{"formula": "Al3NiLuLa2Ge2", "sg": "No. 38", "xc": "PBEsol+DMFT", "electronic specific heat coefficient Cel/T [mJ/(mol K²)]": 10.710}
{"formula": "Ti2Pt2In", "sg": "P4/mbm", "xc": "PBEsol+DMFT", "electronic specific heat coefficient Cel/T [mJ/(mol K²)]": 10.965}